Computed values

Within r²SCAN, LaYZn₂As₂O₂ in P4mm is found to have a vibrational entropy (50 K) of 26.4 J/(mol K), a vibrational entropy (100 K) of 84.0 J/(mol K), a vibrational entropy (200 K) of 180.8 J/(mol K), a vibrational entropy (298 K) of 249.6 J/(mol K), a vibrational entropy (600 K) of 380.8 J/(mol K) and a vibrational entropy (1000 K) of 481.6 J/(mol K).

Within r²SCAN, CaCd₂ in Imma is found to have a vibrational entropy (50 K) of 24.3 J/(mol K), a vibrational entropy (100 K) of 60.0 J/(mol K), a vibrational entropy (200 K) of 106.8 J/(mol K), a vibrational entropy (298 K) of 135.6 J/(mol K), a vibrational entropy (600 K) of 187.2 J/(mol K) and a vibrational entropy (1000 K) of 225.3 J/(mol K).

Within r²SCAN, syngenite (K₂Ca(SO₄)₂·H₂O) is found to have a vibrational entropy (50 K) of 32 J/(mol K), a vibrational entropy (100 K) of 102 J/(mol K), a vibrational entropy (200 K) of 224 J/(mol K), a vibrational entropy (298 K) of 318 J/(mol K), a vibrational entropy (600 K) of 525 J/(mol K) and a vibrational entropy (1000 K) of 702 J/(mol K). When it is measured, the standard entropy is 326 J/(mol K) for K2Ca(SO4)2(H2O) (syngenite, 298 K).

Within r²SCAN, Al(SeO4)F in C2/c is found to have a vibrational entropy (50 K) of 5.6 J/(mol K), a vibrational entropy (100 K) of 24.5 J/(mol K), a vibrational entropy (200 K) of 71.4 J/(mol K), a vibrational entropy (298 K) of 113.4 J/(mol K), a vibrational entropy (600 K) of 211.4 J/(mol K) and a vibrational entropy (1000 K) of 294.0 J/(mol K).

Zn₂GaPN₄ in I-4 was studied in r²SCAN, where its vibrational entropy (50 K) equals 4.8 J/(mol K), its vibrational entropy (100 K) equals 26.4 J/(mol K), its vibrational entropy (200 K) equals 76.8 J/(mol K), its vibrational entropy (298 K) equals 123.2 J/(mol K), its vibrational entropy (600 K) equals 232.8 J/(mol K) and its vibrational entropy (1000 K) equals 327.2 J/(mol K).

Within r²SCAN, CeB₂C in R-3m is found to have a vibrational entropy (50 K) of 3.6 J/(mol K), a vibrational entropy (100 K) of 14.8 J/(mol K), a vibrational entropy (200 K) of 39.6 J/(mol K), a vibrational entropy (298 K) of 62.8 J/(mol K), a vibrational entropy (600 K) of 116.4 J/(mol K) and a vibrational entropy (1000 K) of 163.2 J/(mol K).

Within r²SCAN, HfFeRuGe in F-43m is found to have a vibrational entropy (50 K) of 6.8 J/(mol K), a vibrational entropy (100 K) of 32.0 J/(mol K), a vibrational entropy (200 K) of 82.0 J/(mol K), a vibrational entropy (298 K) of 118.0 J/(mol K), a vibrational entropy (600 K) of 184.8 J/(mol K) and a vibrational entropy (1000 K) of 235.2 J/(mol K).

Ti₅Ga₃ in P6₃/mcm was studied in r²SCAN, where its vibrational entropy (50 K) equals 13.6 J/(mol K), its vibrational entropy (100 K) equals 63.2 J/(mol K), its vibrational entropy (200 K) equals 160.8 J/(mol K), its vibrational entropy (298 K) equals 232.0 J/(mol K), its vibrational entropy (600 K) equals 364.8 J/(mol K) and its vibrational entropy (1000 K) equals 465.6 J/(mol K).